Simulation summary

| crystal | symmetry | case | theory | remark | result |
|---|---|---|---|---|---|
| P6_3mc BeO (10-10) on top of Pnma GdAlO3 (110) | - | - | r2SCAN+rVV10 | - | ideal work of separation 1.92 J/m2; minimum interfacial distance 1.63 Å; interfacial dipole 1.66 eV |
| zirconia | Pca2_1 | Cu_Zr center | HSE06 | further charges may be stable | zero-phonon line for hole capture in charge state -3 3.83 eV; Franck–Condon relaxation energy on hole trapping by the -3 charge state 1.62 eV; average phonon energy for hole capture in charge state -3 50 meV; Huang–Rhys factor (lower bound) for hole capture in the -3 charge state 32.5; classical barrier height E_b for nonradiative h⁺ capture at q = -3 0.75 eV; peak emission energy E_em for hole capture at charge -3 (if radiative) 2.21 eV |